crystal	theory	remark	wavenumber of the most intense infrared band calculated with HSE06 [cm⁻¹]
ilmenite TiSnO3	HSE06+D3	with a line 92% as strong at 415 cm⁻¹	268